Calculations on the (100) face of V-W-Re-Al compound V$_{3}$WRe$_{5}$Al (I4/mmm) with LDA yield a surface energy of 3.46 J/m². Calculations on the (311) face of Ta-Cu compound TaCu$_{3}$ (Fm$\bar{3}$m) with r2SCAN yield a surface energy of 2.41 J/m². With r2SCAN+rVV10, we obtain for the (010) face of lanthanum(III) iodide (Cmcm) (I termination above 2 I) a surface energy of 0.12 J/m². Calculations on the (100) face of potassium tin bromide (K$_{2}$SnBr$_{4}$) (C2/m) (6.2 Å slab) with r2SCAN yield a surface energy of 0.17 J/m².